Simulation summary

AM05 gives hexagonal AuCd5 (P-62m, #189) a volume of the conventional unit cell (Z = 1) of 117.6 Å³.
r²SCAN+rVV10 predicts that monoclinic (H3O)HSO4 (P21/c, #14) has a unit cell volume (40 atoms) of 369.2 Å³.
r²SCAN+rVV10 gives rhombohedral Tl4Pb3Te2Se3 (R-3m, #166) a cell volume (hexagonal axes, 36 atoms) of 1170 Å³.
BEEF-vdW gives orthorhombic Cd3SeSTe (C2221, #20) a cell volume V of 750.0 Å³ and a number of atoms in the cell of 24.
PET-MAD-S 1.6 (machine-learned potential) predicts that Mg10TlAl (C2) has a cell volume V (24 atoms) of 530.3 Å³ and a volume per atom of 22.09 Å³.
OFR2 gives hexagonal RuRh (P-6m2, #187) a unit cell volume of 26.94 Å³, a number of formula units Z of 1 and a volume per atom of 13.47 Å³.
r²SCANh gives tetragonal HoVO4 (I41/amd, #141) a unit-cell volume of 312.0 Å³ and a number of atoms in the cell of 24.
SevenNet-0 (machine-learned potential) predicts that hexagonal CuZn3 (P63/mmc, #194) has a cell volume V of 110.0 Å³ and a number of formula units Z of 2.
r²SCAN predicts that trigonal TiMo2Si2C5 (P3m1, #156) has a unit cell volume (Z = 1) of 118.1 Å³.
r²SCAN gives Bi2In3O8 (Pm) a unit cell volume (26 atoms) of 381.7 Å³.
rev-vdW-DF2 predicts that H2O (I41/amd) has a unit cell volume of 147.1 Å³ and a number of atoms in the cell of 24.
MACE-MPA-0 (machine-learned potential) gives Ta (Cccm) a volume of the conventional unit cell of 221.0 Å³ and a number of atoms in the cell of 12.
r²SCAN gives tetragonal Mn3Ni2 (P4/mmm, #123) (remark: doubtful: it relaxed to a cell whose proportions differ from the given one's by over 8%) a unit cell volume of 124.9 Å³, a number of atoms in the cell of 10 and a volume per atom of 12.49 Å³.
r²SCAN+SOC gives trigonal RhPt2Ga2 (P-3m1, #164) a conventional cell volume of 77.00 Å³, a number of atoms in the cell of 5 and a volume per atom of 15.40 Å³.
r²SCAN predicts that hexagonal NbPtZn (P63/mmc, #194) has a cell volume of 91.62 Å³ and a number of formula units Z of 2.
SOGGA gives orthorhombic Cd3Ag (Cmmm, #65) a unit cell volume (8 atoms) of 151.5 Å³.
rev-vdW-DF2 gives trigonal Bi2Sb4SeTe8 (P3m1, #156) a unit cell volume of 489.1 Å³ and a number of atoms in the cell of 15.
MACE-MPA-0 (machine-learned potential) predicts that tetragonal LiLa2AgO2Te2 (P-4m2, #115) has a cell volume V (Z = 1) of 176.1 Å³ and a volume per atom of 22.02 Å³.
r²SCAN gives trigonal NiIn4C2 (P-3, #147) a volume of the unit cell (63 atoms) of 1232 Å³.
r²SCAN gives monoclinic CuAg3In (Cm, #8) a volume of the unit cell of 169.9 Å³ and a number of formula units Z of 2.
r²SCAN+U predicts that tetragonal BeCrO2 (P42/mmc, #131) has a cell volume V of 72.64 Å³ and a number of atoms in the cell of 8.
MACE-MPA-0 (machine-learned potential) gives orthorhombic ZrP2 (Pnma, #62) a unit-cell volume of 194.7 Å³, a number of formula units Z of 4 and a volume per atom of 16.23 Å³.
r²SCAN predicts that tetragonal CaPt2AuSi (P4/nmm, #129) has a volume of the conventional unit cell of 184.4 Å³ and a number of atoms in the cell of 10.
PBEsol gives tetragonal KAg2AsO4 (I-42m, #121) a volume of the conventional unit cell of 240.4 Å³ and a number of formula units Z of 2.
MACE-MPA-0 (machine-learned potential) predicts that TiPd4Ni3Ge4 (P-42m) has a conventional cell volume of 174.5 Å³ and a number of formula units Z of 1.
HSE06 gives tetragonal Sr2NbMoO6 (I4/m, #87) a unit cell volume (20 atoms) of 258.2 Å³.
r²SCAN+U predicts that tetragonal CsCrICl2 (P42/mcm, #132) has a conventional cell volume of 651.2 Å³ and a number of atoms in the cell of 20.
PBEsol predicts that orthorhombic In2Ga2PSb3 (Amm2, #38) has a unit-cell volume of 466.6 Å³, a number of formula units Z of 2 and a volume per atom of 29.16 Å³.
PET-OMat-S (machine-learned potential) gives PdNiGeSi (Pmn21) a volume of the conventional unit cell of 115.3 Å³, a number of formula units Z of 2 and a volume per atom of 14.41 Å³.
r²SCAN predicts that tetragonal Mn11Pd21 (P4/mmm, #123) has a unit cell volume (32 atoms) of 474.9 Å³.
SevenNet-l3i5 (machine-learned potential) predicts that RbCuMnS2 (I-4m2) has a cell volume V (Z = 2) of 220.9 Å³ and a volume per atom of 22.09 Å³.
r²SCAN gives Pr7Ni3 (P63mc) a unit cell volume (20 atoms) of 554.6 Å³.